Within HSE06 + spin-orbit coupling, monoclinic Ag6Te2Se [C2/m] is found to have a Seebeck coefficient S (undoped, DOS scattering, 300 K) of -2 uV/K, a Seebeck coefficient S (undoped, DOS scattering, 600 K) of -116 uV/K and a Seebeck coefficient S (undoped, DOS scattering, 900 K) of -100 uV/K.

tetragonal Ga2SiS [I-42d] was studied in r2SCAN + spin-orbit coupling, where its Seebeck coefficient S (undoped, DOS scattering, 900 K) equals -739 uV/K.

Within r2SCAN + spin-orbit coupling, orthorhombic Ca5Al2P6 [Pbam] (remark: The undoped crystal's own electrons and holes change the coefficient by 10 μV/K or more up to 10¹⁹ per cm³ at 900 K, and the second set's often at heavier doping and lower temperature too. Those values hang on the gap, and on giving electrons and holes the same relaxation time. r2SCAN usually makes a gap too narrow. HSE06 gives these bands a gap of 1.19 eV) is found to have a Seebeck coefficient S (undoped, DOS scattering, 600 K) of -368 uV/K and a Seebeck coefficient S (undoped, DOS scattering, 900 K) of -138 uV/K.

Within r2SCAN + spin-orbit coupling, Bi6GeTe10 [R-3m] (remark: The undoped crystal's own electrons and holes change the coefficient by 10 μV/K or more up to 10¹⁹ per cm³ at 300 K, up to 10²⁰ at 600 K and up to 10²⁰ at 900 K, and the second set's often at heavier doping and lower temperature too. Those values, of which some even have their sign reversed, hang on the gap, and on giving electrons and holes the same relaxation time. r2SCAN usually makes a gap too narrow. HSE06 gives these bands a gap of 0.02 eV) is found to have a Seebeck coefficient S (undoped, DOS scattering, 300 K) of -27 uV/K, a Seebeck coefficient S (undoped, DOS scattering, 600 K) of -58 uV/K and a Seebeck coefficient S (undoped, DOS scattering, 900 K) of -69 uV/K.

hexagonal Sb2Te was studied in r2SCAN + spin-orbit coupling (remark: The undoped crystal's own electrons and holes change the coefficient by 10 μV/K or more up to 10¹⁹ per cm³ at 300 K, up to 10²⁰ at 600 K and up to 10²⁰ at 900 K, and the second set's often at heavier doping and lower temperature too. Those values, of which some even have their sign reversed, hang on the gap, and on giving electrons and holes the same relaxation time. r2SCAN usually makes a gap too narrow), where its Seebeck coefficient S (undoped, DOS scattering, 300 K) equals 89 uV/K, its Seebeck coefficient S (undoped, DOS scattering, 600 K) equals 55 uV/K and its Seebeck coefficient S (undoped, DOS scattering, 900 K) equals 40 uV/K.

Within r2SCAN + spin-orbit coupling, orthorhombic Zn7P10 [Fdd2] is found to have a Seebeck coefficient S (undoped, DOS scattering, 900 K) of -730 uV/K.

Within HSE06 + spin-orbit coupling, Zn2Sn2SbAs3 [C2] is found to have a Seebeck coefficient S (undoped, DOS scattering, 300 K) of -780 uV/K, a Seebeck coefficient S (undoped, DOS scattering, 600 K) of -388 uV/K and a Seebeck coefficient S (undoped, DOS scattering, 900 K) of -255 uV/K.

monoclinic Bi3AsS3 [P21/m] was studied in HSE06 + spin-orbit coupling, where its Seebeck coefficient S (undoped, DOS scattering, 300 K) equals -106 uV/K, its Seebeck coefficient S (undoped, DOS scattering, 600 K) equals -68 uV/K and its Seebeck coefficient S (undoped, DOS scattering, 900 K) equals -49 uV/K.

Within HSE06 + spin-orbit coupling, rhombohedral InAlAs2 [R3m] is found to have a Seebeck coefficient S (undoped, DOS scattering, 900 K) of -708 uV/K.

Within r2SCAN + spin-orbit coupling, anti-Ruddlesden-Popper Sr4Sb2O is found to have a Seebeck coefficient S (undoped, DOS scattering, 600 K) of -790 uV/K and a Seebeck coefficient S (undoped, DOS scattering, 900 K) of -556 uV/K.

Within HSE06 + spin-orbit coupling, NaTa3N5 [Cmcm] is found to have a Seebeck coefficient S (undoped, DOS scattering, 300 K) of 7 uV/K, a Seebeck coefficient S (undoped, DOS scattering, 600 K) of 12 uV/K and a Seebeck coefficient S (undoped, DOS scattering, 900 K) of 20 uV/K.

monoclinic SrCuInS3 [P21/m] was studied in HSE06 + spin-orbit coupling, where its Seebeck coefficient S (undoped, DOS scattering, 900 K) equals -871 uV/K.